We ran r2SCAN+rVV10 on orthorhombic ZrLaSb3 (Pbcm) and found that its mean La Bader volume is 23.6 Å^3, its mean Zr Bader volume is 16.1 Å^3 and its mean Sb Bader volume is 33.8 Å^3.

When tetragonal MnFe2Si (P4/mmm) is calculated with r2SCAN, the ħω_p (intraband, unscreened) is 2.93 eV, the lowest of the three principal unscreened plasma energies is 2.85 eV, the lowest-energy plasmon is 19.91 eV, the negative of the ratio of the real to the imaginary part of the permittivity at 633 nm is 0.14, the fraction of incident sunlight absorbed by an opaque specimen is 39 % and the visible transmittance T_vis at a film thickness of 10 nm is 19 %.